Simulation summary

We ran r2SCAN on Na₃Bi₂O₆ (P2/c) and found that its magnetic moment per formula unit is 0.00 μB.

When Ga₂OSe₂ (Cmc2₁) is calculated with r2SCAN+rVV10, the net moment per formula unit is 0.00 μB.

When Na₂GeTeO₆ (R3) is calculated with HSE06, the total magnetic moment per formula unit is 0.00 μB.

We ran r2SCAN+rVV10 on SrCa₂MgSi₂ (Pmc2₁) and found that its magnetic moment is 0.00 μB/formula unit.

When Cs₂HgNpBr₆ (Pmmn) is calculated with r2SCAN+U, the total magnetic moment is 0.00 μB/formula unit.

We ran r2SCAN+rVV10 on Pd₄SbTe₆I (P3m1) and found that its total spin moment per formula unit is 0.00 μB.

When (NH₄)₂MnCl₄·2H₂O (I4̄2m) is calculated with r2SCAN+U+rVV10, the magnetic moment per formula unit is 0.00 μB.

We ran BEEF-vdW on BaCaCoN₂ (C2/m) (remark: other calculations of this phase find no net moment) and found that its total spin moment is 1.06 μB per formula unit.

We ran PBEsol on MnCuGa (P63/mmc) (remark: other calculations of this phase find no net moment) and found that its net magnetic moment per f.u. is 2.82 Bohr magnetons.

We ran PBEsol on La₂MnFeO₆ (Fm3̄m) (remark: another spin order may be lower) and found that its total spin moment is 7.0 μB per formula unit.

We ran r2SCAN+rVV10 on CdI2-type VTe₂ (remark: other calculations of this phase find no net moment) and found that its magnetic moment per formula unit is 1.31 μB.

We ran r2SCAN on NbV5Sn2 (P-4m2) and found that its magnetic moment is 0.00 μB per formula unit.

When BaNb₃O₇ (I4̄m2) is calculated with r2SCAN, the total spin moment per formula unit is 0.00 μB.

When LiTaCoH₅ (Imm2) is calculated with r2SCAN, the total magnetic moment is 1.99 μB/formula unit.

We ran PBEsol on CaMgSi (P6₃/mmc) and found that its net magnetic moment is 0.00 μB/formula unit.

When AgAu4I5 (I-42m) is calculated with HSE06+D3, the total spin moment per formula unit is 0.00 μB.

We ran r2SCAN+rVV10 on LaSiI (R3̄m) and found that its net magnetic moment per f.u. is 0.00 Bohr magnetons.

When TiTa₄Fe₅ (P4/mmm) is calculated with optB88-vdW, the total magnetic moment is 3.50 μB per formula unit.

When Ti₄Sn₁₅IrO₃₉F (P1) is calculated with r2SCANh, the total magnetic moment is 0.00 μB per formula unit.

When PdSeS (P3̄m1) is calculated with r2SCAN+rVV10, the total magnetic moment is 0.00 μB/formula unit.

We ran r2SCAN+U on MgFeCr₄O₈ (F4̄3m) (remark: the magnetic order is undecided) and found that its magnetic moment is 2.00 μB per formula unit.

When RbSb (Cmmm) is calculated with r2SCAN+rVV10, the magnetic moment is 0.00 μB/formula unit.

When Pt₆NiBi (P4/mmm) is calculated with HSE03 (remark: doubtful: the run may have ended in a false, metastable or unconverged electronic or spin state; another spin order may be lower), the total spin moment per formula unit is 2.14 μB.

When MgFe₂O₃ (C2/m) is calculated with r2SCAN (remark: not the ground state), the net magnetic moment is 0.00 μB/formula unit.